Simulation summary

compound; space group; method; result
chalcopyrite CuInS2; -; WC; "conventional cell volume 339.5 Å³; number of formula units Z 4"
CeCd2MnO6; P21/c; r²SCAN+U; "unit cell volume (20 atoms) 244.6 Å³; volume per atom 12.23 Å³"
CaMgPt6O8; Pm-3; DFT (PBEsol); "unit-cell volume (Z = 1) 189.4 Å³; volume per atom 11.84 Å³"
In3PAs2; Imm2; BLYP; "volume of the unit cell 363.2 Å³; number of atoms in the cell 12; volume per atom 30.27 Å³"